triclinic ordered YSc2Al0.5In0.5N4 [P-1, triclinic] by MACE-MPA-0 (machine-learned potential) -> unit cell volume (16 atoms) 194.5 Å³
hexagonal MoCrSn4 [P6222, hexagonal] by DFT-PBE -> unit cell volume 370.6 Å³, number of formula units Z 3
monoclinic W3TeS5 [Cm, monoclinic] by r2SCAN+rVV10 -> unit cell volume 1058 Å³, number of formula units Z 6
orthorhombic BaPtTlSn2 [Imm2, orthorhombic] by DFT-PBEsol -> unit cell volume 270.0 Å³, number of formula units Z 2
NaAgF2 [R-3m] by DFT-r2SCAN -> unit cell volume (hexagonal axes) 179.5 Å³, number of atoms in the cell 12
Rb2SnSb2Se6 [P-3] by r2SCAN+rVV10 -> unit cell volume (11 atoms) 351.0 Å³
A15 Nb3Ga by DFT-r2SCAN -> unit cell volume 137.7 Å³, number of atoms in the cell 8
tetragonal La2Sc2Si2O [I4/mmm, tetragonal] by DFT-r2SCAN -> unit cell volume 302.8 Å³, number of formula units Z 2
tetragonal CsNi2Si2 [I4/mmm, tetragonal] by DFT-r2SCAN -> unit cell volume (Z = 2) 222.5 Å³
tetragonal ordered Ga0.5Al0.5Sb [I-42d, tetragonal] by r2SCAN+rVV10 -> unit cell volume (16 atoms) 461.3 Å³
monoclinic Co2Ag2Cu3 [C2/m, monoclinic] by MACE-MPA-0 (machine-learned potential) -> unit cell volume (Z = 2) 190.3 Å³
triclinic PdCu47Ge6 [P1, triclinic] by DFT-r2SCAN -> unit cell volume (54 atoms) 646.4 Å³
V2SnGeH2 [Pmm2] by DFT-PBEsol -> unit cell volume 68.13 Å³, number of formula units Z 1, volume per atom 11.36 Å³
Ti3SeTe5 [P3m1] by r2SCAN+D3(BJ) -> unit cell volume 235.8 Å³, number of atoms in the cell 9
vacancy-ordered double perovskite Cs2SnI6 by revPBE+D3 -> unit cell volume (36 atoms) 1600 Å³
Ta2Pd2AlIn [P-4m2] by DFT-HSE06 -> unit cell volume 113.0 Å³, number of atoms in the cell 6
triclinic ordered AuInTe0.75Se1.25 [P1, triclinic] by DFT-PBEsol -> unit cell volume 476.6 Å³, number of atoms in the cell 16
hexagonal ThCuSi [P63/mmc, hexagonal] by DFT-r2SCAN -> unit cell volume (Z = 2) 121.4 Å³
monoclinic Sc3Co2RhPt6 [C2/m, monoclinic] by MACE-MPA-0 (machine-learned potential) -> unit cell volume 370.4 Å³, number of atoms in the cell 24
rhombohedral WCo3Si4 [R3, rhombohedral] by PET-OMat-S (machine-learned potential) -> unit cell volume (hexagonal axes) 292.8 Å³, number of formula units Z 3, volume per atom 12.20 Å³
triclinic KCdSbI5Br [P1, triclinic] by PET-MAD-S 1.6+D3(BJ) (machine-learned potential) -> unit cell volume (Z = 1) 366.7 Å³
hexagonal Ti6CuTeSe [P-6, hexagonal] by SevenNet-l3i5 (machine-learned potential) -> unit cell volume (Z = 1) 152.9 Å³, volume per atom 16.99 Å³
tetragonal Y2GeMoO8 [I-4, tetragonal] by MACE-MPA-0 (machine-learned potential) -> unit cell volume (24 atoms) 297.5 Å³
MnFeGe2 [P21] by DFT-PBEsol -> unit cell volume (8 atoms) 100.7 Å³